Computed values

Crystal & Space group & Functional & Result \\
\hline
AgIn(SO4)2 & C2/m & r2SCAN & electrons per atom (filled shells, Ag 4d) 10; band centre from the valence band top (filled shells, Ag 4d) -0.84 eV; electrons per atom (filled shells, In 5s) 0.5; band centre from the valence band top (filled shells, In 5s) -8.43 eV; electrons per atom (filled shells, In 5p) 0.8; band centre from the valence band top (filled shells, In 5p) -7.19 eV \\
triclinic C$_{4}$H$_{8}$Li$_{2}$N$_{8}$O$_{10}$ & P$\bar{1}$ & r2SCAN+rVV10 & electrons per atom (filled shells, C 2p) 2.1; band centre from the valence band top (filled shells, C 2p) -5.69 eV; electrons per atom (filled shells, O 2p) 4.5; band centre from the valence band top (filled shells, O 2p) -3.75 eV; electrons per atom (filled shells, N 2p) 2.8; band centre from the valence band top (filled shells, N 2p) -4.25 eV \\